First-principles data

* Fe$_3$Ir$_5$CoNi in Pm: r²SCAN (remark: doubtful: the cells may be in different spin or electronic states, so their differences needn't come from the stated change; another spin order may be lower) net magnetic moment 10.51 μB/formula unit
* WV2CrN4 in Cmmm: LDA (remark: another spin order may be lower) net magnetic moment 1.77 μB/formula unit
* ErTa3C4 in Cmmm: r²SCAN (remark: 4f moments left out) net magnetic moment 0.00 μB/formula unit
* Fe$_3$NiB$_4$ in Cm: GGA-PBEsol (remark: another spin order may be lower) net magnetic moment 1.78 μB/formula unit
* BeB$_5$Se in C2/m: r2SCAN+rVV10 net magnetic moment 0.00 μB/formula unit
* Sr$_3$GaN$_3$ in P6$_3$/m: HSEsol net magnetic moment 0.00 μB/formula unit
* CuW2O6 in P4mm: r²SCAN net magnetic moment 0.00 μB/formula unit
* Fe2BiSbO8 in Immm: r²SCAN net magnetic moment 0.00 μB/formula unit
* AcTe$_3$ in Cmcm: r2SCAN+rVV10 net magnetic moment 0.00 μB/formula unit
* HgZn$_2$Se$_3$ in I$\bar{4}$m2: r2SCAN+rVV10 net magnetic moment 0.00 μB/formula unit
* Pb$_3$ZrO$_8$ in P2/c: HSE net magnetic moment 0.00 μB/formula unit
* LaReN$_2$ in P4/mmm: r²SCAN net magnetic moment 0.00 μB/formula unit
* YSeF in P6$_3$/mmc: r²SCAN net magnetic moment 0.00 μB/formula unit
* Gd$_2$Zr$_2$O$_5$Se$_2$ in I4/mmm: r²SCAN net magnetic moment 0.00 μB/formula unit
* CoNi$_3$Cu$_2$ in P2/m: AM05 (remark: another spin order may be lower) net magnetic moment 3.01 μB/formula unit
* RbSb$_4$O$_6$I in P6/mmm: r2SCAN+rVV10 net magnetic moment 0.00 μB/formula unit
* Fe$_2$MnPdNi$_4$ in Pmmm: GGA-PBEsol (remark: not the ground state) net magnetic moment 12.00 μB/formula unit
* NaMgSb in Pnma: r²SCAN net magnetic moment 0.00 μB/formula unit
* cubic BaFeO$_3$ in Pm$\bar{3}$m: r2SCAN+U net magnetic moment 4.0 μB/formula unit
* AgTcO4 in Pmn21: r²SCAN net magnetic moment 0.00 μB/formula unit
* VTa$_2$NbO$_8$ in Cmmm: rSCAN (remark: another spin order may be lower) net magnetic moment 3.63 μB/formula unit
* huntite-type YbAl$_3$(BO$_3$)$_4$: r²SCAN net magnetic moment 1.0 μB/formula unit
* Cr$_3$Ta$_8$O$_{24}$ in Imm2: r2SCAN+U net magnetic moment 10.00 μB/formula unit
* Cu$_2$CrO$_5$ in I4$_1$/a: r²SCAN net magnetic moment 0.00 μB/formula unit